Calculated properties

| Formula | Symmetry | Functional | Average distance between each Cl atom and its closest neighbour [Å] |
|---|---|---|---|
| ZrCl4 (zirconium(IV) chloride) | P2/c | PBE+D3(BJ) | 2.413 |